DFT results

We ran r²SCAN on BiInTa2O8 in P-1, triclinic and found that its isochoric heat capacity CV at T = 50 K is 46 J/(mol K), its isochoric heat capacity CV at T = 100 K is 107 J/(mol K), its isochoric heat capacity CV at T = 200 K is 191 J/(mol K), its isochoric heat capacity CV at T = 298 K is 234 J/(mol K), its isochoric heat capacity CV at T = 600 K is 278 J/(mol K) and its isochoric heat capacity CV at T = 1000 K is 292 J/(mol K).
When KCoO2 in P4/nmm, tetragonal is calculated with r2SCAN+U, the isochoric heat capacity CV at T = 50 K is 15.2 J/(mol K), the isochoric heat capacity CV at T = 100 K is 40.4 J/(mol K), the isochoric heat capacity CV at T = 200 K is 69.2 J/(mol K), the isochoric heat capacity CV at T = 298 K is 82.0 J/(mol K), the isochoric heat capacity CV at T = 600 K is 94.4 J/(mol K) and the isochoric heat capacity CV at T = 1000 K is 97.6 J/(mol K).